Computed values

strontium platinum germanide SrPt3Ge2 (space group P6_3/mmc) by r2SCAN meta-GGA => permittivity at 633 nm (ε1) -0.85, permittivity at 633 nm (ε2) 9.4